formula; space group; functional; remark; result
As1 S1 Si1; Pnma, #62; r2SCAN; -; "conventional cell volume 554.4 Å³; number of formula units Z 8"
Co2TcO4(OH)3; P21/m; r2SCAN+U+rVV10; -; "conventional cell volume 313.8 Å³; number of formula units Z 2"
Fe2 Pb1 Sn1; Imm2, #44; BEEF-vdW; -; conventional cell volume (24 atoms) 475.3 Å³
Bi1 F1 S1; Pmn2₁, #31; vdW-DF-cx; -; "conventional cell volume (Z = 2) 106.9 Å³; volume per atom 17.82 Å³"
Ir1 Ti5 W4; P4/mmm, #123; r2SCAN-L; -; "conventional cell volume 157.7 Å³; number of formula units Z 1"
Ag2 Be1 Si1 Te4; I-4, #82; LAK; -; "conventional cell volume 476.2 Å³; number of atoms in the cell 16"
C1 F1 K1 O3 Sr1; P-6m2, #187; SevenNet-0 (machine-learned potential); -; "conventional cell volume 116.8 Å³; number of formula units Z 1; volume per atom 16.68 Å³"
UMn4P2; P42/mnm; r2SCAN; -; conventional cell volume (14 atoms) 175.9 Å³
nickel(II) sulfide; Fm-3m, #225; HSE06; -; "conventional cell volume 103.0 Å³; number of atoms in the cell 8"
N7 Ti8; P4/mmm, #123; r2SCAN; -; conventional cell volume (15 atoms) 150.8 Å³
Ba3 O4 Pb1; Amm2, #38; HSE06; -; "conventional cell volume (Z = 2) 328.4 Å³; volume per atom 20.52 Å³"
vanadium antimonate; Pna2₁, #33; r2SCAN+rVV10; -; "conventional cell volume 292.6 Å³; number of formula units Z 4"
Co1 Rh2 W1; Ama2, #40; r2SCAN; doubtful; conventional cell volume (Z = 4) 213.6 Å³
NbRu2Cu3Al2; P3m1; r2SCAN; -; "conventional cell volume 113.4 Å³; number of atoms in the cell 8"
H2P2ZrO6; P-3m1; LDA; -; "conventional cell volume 132.8 Å³; number of atoms in the cell 11"
Nb2W5; R-3m; PET-MAD-S 1.6 (machine-learned potential); -; conventional cell volume (hexagonal axes, Z = 3) 347.0 Å³
C2 La1 Mn8 Tb1; Amm2, #38; PBE; -; conventional cell volume (Z = 2) 327.4 Å³
Bi1 Na2 O4 Y1; P2/m, #10; rev-vdW-DF2; -; conventional cell volume (Z = 1) 115.9 Å³
Al5 N8 Sc3; Pm, #6; SevenNet-0 (machine-learned potential); -; "conventional cell volume 192.5 Å³; number of formula units Z 1"
ordered Mg₁.₅Cd₁.₅La₄Ge; I4/mmm, #139; SG4; -; "conventional cell volume 904.0 Å³; number of atoms in the cell 32"
Ca2MgAsSb; Cmc21; HSE06; -; "conventional cell volume (20 atoms) 560.6 Å³; volume per atom 28.03 Å³"
Mo1 N1 Ta1; P3m1, #156; r2SCAN; -; "conventional cell volume 38.51 Å³; number of formula units Z 1; volume per atom 12.84 Å³"
pentlandite-type Co₉Se₈; -; PBEsol; -; "conventional cell volume 1048 Å³; number of formula units Z 4"
Cu1 Pd1 Ta1; P-6m2, #187; r2SCAN; -; "conventional cell volume 43.89 Å³; number of formula units Z 1"
La1 N1 O2 Ti1; I2₁2₁2₁, #24; PBEsol; -; "conventional cell volume 242.2 Å³; number of formula units Z 4; volume per atom 12.11 Å³"
Cu1 Lu2 S4; I4/mmm, #139; PBEsol; -; "conventional cell volume 262.7 Å³; number of formula units Z 2"
Al1 Cr1 Ni1 O4; Imma, #74; PBE+U; -; "conventional cell volume 287.0 Å³; number of atoms in the cell 28; volume per atom 10.25 Å³"
Li3TaSSe3; R3m; SevenNet-0 (machine-learned potential); -; "conventional cell volume (hexagonal axes, Z = 3) 712.0 Å³; volume per atom 29.67 Å³"
Bi1 Mg1 Sr1; I4/mmm, #139; PET-OMat-S (machine-learned potential); -; conventional cell volume (12 atoms) 381.2 Å³
As3 Ga4 N1; P-43m, #215; MS-B86bl; -; "conventional cell volume 158.6 Å³; number of atoms in the cell 8"
yttrium fluorosulfide; P6₃mc, #186; SCAN+rVV10; -; conventional cell volume (Z = 2) 114.2 Å³
Pb6 S5 Te1; C2/m, #12; PET-OMAD-S (machine-learned potential); -; "conventional cell volume (Z = 2) 648.0 Å³; volume per atom 27.00 Å³"